Calculated properties

## Sr6Te3Se2S (#12)
r2SCAN+rVV10 results
distance between the nearest strontium and sulfur atoms: 3.09 angstrom
distance between the nearest strontium and selenium atoms: 3.14 angstrom
distance between the nearest strontium and tellurium atoms: 3.27 angstrom

## SrZrFe4Ge4 (#12)
GGA-PBEsol results
DOS within ~0.2 eV of E_F: 0.650 states/eV per atom
spin polarisation of the electronic states near the Fermi level: -4.58 %
max. atomic spin moment m_s: 1.900 μB

## Pt5Ga3 (#65)
r²SCAN results
distance between the nearest platinum and gallium atoms: 2.51 angstrom

## SrGeSe2 (Pmc21)
r2SCAN+rVV10 results
net magnetization: 0.00 μB/atom

## AuAg2 (C2/m), -2.25% biaxial strain in the (001) plane
r²SCAN results
lowest q = 0 optical phonon frequency ν_opt (minus sign if imaginary): 46.03 1/cm

## C8H24Ge4MnN2S10 (#82)
r2SCAN+rVV10 results
K_0: 18 GPa

## PuVO5 (#15)
r²SCAN results
DOS effective mass m_d* of the conduction band: 7.9 m0
N_c at 300 K: 5.6e+20 per cm³
energy separation to the next conduction band of the same spin: 0.00 eV
energy offset to the CBM of the other spin channel: 0.58 eV
hole effective mass m_h*: 3.6 m0
valence-band density-of-states effective mass: 2.4 m0

## Au2InPd7Sn2 (#8)
LDA results
DOS within ~0.4 eV of E_F: 0.449 states/eV per atom